{"formula": "hexagonal ordered Si0.5Sn0.5", "sg": "No. 186", "case": "(0001) plane strained biaxially by +2.25%", "xc": "DFT-PBEsol", "lowest zone-centre optic mode frequency (negative when imaginary) [cm-1]": 45.39}